Simulation summary

- NNaO2 (Amm2): LAK unit cell volume (Z = 2) 98.35 Å³
- Ru-Pt compound RuPt (P4/mmm): AM05 volume of the conventional unit cell (Z = 1) 28.10 Å³
- neodymium boride NdB6 (Pm-3m): vdW-DF2 volume of the conventional unit cell (7 atoms) 72.45 Å³, volume per atom 10.35 Å³
- Y5Ir2Sn (I4/mcm): r2SCAN cell volume V 817.6 Å³, number of atoms in the cell 32
- Ca2Ni3CuSi2 (P3m1): SevenNet-0 (machine-learned potential) unit cell volume (Z = 1) 138.6 Å³
- CrPdAl3 (P3m1): r2SCAN unit cell volume 82.35 Å³, number of formula units Z 1
- C18H14O2Se2 (P-1): r2SCAN+D3(BJ) unit cell volume 382.0 Å³, number of atoms in the cell 36
- tantalum iridium arsenide Ta4Ir5As5 (I-4): PBEsol unit-cell volume (28 atoms) 525.3 Å³
- cadmium zinc selenide CdZn2Se3 (P3m1): HISS unit cell volume 147.3 Å³, number of formula units Z 1
- barium strontium tantalum oxide Ba2SrTa2O8 (R-3m): PBEsol cell volume (hexagonal axes, Z = 3) 651.9 Å³, volume per atom 16.72 Å³
- C2MnN2Ni (R-3m): r2SCAN cell volume V (hexagonal axes) 215.1 Å³, number of formula units Z 3
- CaH2HfO4 (P2_1/c): r2SCAN+rVV10 cell volume 166.2 Å³, number of formula units Z 2
- strontium scandium niobium oxide Sr3ScNbO7 (I4mm): SevenNet-l3i5 (machine-learned potential) volume of the conventional unit cell 354.1 Å³, number of atoms in the cell 24
- SrCuBi (P-6m2): PET-OMat-S (machine-learned potential) cell volume 85.40 Å³, number of formula units Z 1
- Ti2Zr3WC3 (P3m1): SOGGA cell volume V 131.5 Å³, number of atoms in the cell 9, volume per atom 14.61 Å³
- Cu2FP (P-4m2): PET-MAD-S 1.6 (machine-learned potential) conventional cell volume (Z = 1) 55.58 Å³
- zinc cadmium tin antimonide ZnCdSn2Sb4 (I-4): B3PW91 unit cell volume 536.6 Å³, number of atoms in the cell 16
- Lu (P63/mmc): r2SCAN volume of the conventional unit cell (2 atoms) 57.96 Å³, volume per atom 28.98 Å³
- TiNb2Mo3 (Cmmm): mBEEF unit-cell volume 192.9 Å³, number of formula units Z 2
- NpHAt2 (R3m): r2SCAN+rVV10 unit-cell volume (hexagonal axes) 358.3 Å³, number of formula units Z 3
- Ir-Au-Sn compound IrAuSn4 (P4/mmm): r2SCAN+SOC unit cell volume 138.4 Å³, number of atoms in the cell 6
- niobium arsenide NbAs (I4_1md): r2SCAN unit cell volume 140.7 Å³, number of formula units Z 4
- BaPtZn4 (P-6m2): r2SCAN+rVV10 volume of the unit cell 115.9 Å³, number of formula units Z 1
- BaSSe (Cc): r2SCAN unit cell volume (Z = 4) 382.1 Å³
- stannite Cu2GeHgTe4: r2SCAN unit cell volume (16 atoms) 458.9 Å³
- cesium sodium phosphide CsNa2P (R-3m): PET-OMat-S (machine-learned potential) unit cell volume (hexagonal axes, Z = 3) 405.8 Å³, volume per atom 33.82 Å³
- Al3HfNiPt2Zr2 (Cm): r2SCAN unit cell volume 611.0 Å³, number of formula units Z 4
- B5N2P3 (Imm2): PET-OMAD-S (machine-learned potential) unit cell volume 182.2 Å³, number of atoms in the cell 20
- L12 Pt3Y (Pm-3m): PET-OMAD-S (machine-learned potential) cell volume V (Z = 1) 66.93 Å³, volume per atom 16.73 Å³
- Sc6Os3RuAu2 (I4mm): PET-OMAD-S (machine-learned potential) conventional cell volume (Z = 2) 404.0 Å³
- LuNO2Si (Imma): r2SCAN conventional cell volume 187.2 Å³, number of formula units Z 4
- Ba6O5 (P4/mmm): r2SCAN+rVV10 cell volume 255.4 Å³, number of formula units Z 1, volume per atom 23.22 Å³